1. Ru4FeGa5 in No. 123: PET-OMat-S (machine-learned potential) unit-cell volume 137.2 Å³, number of atoms in the cell 10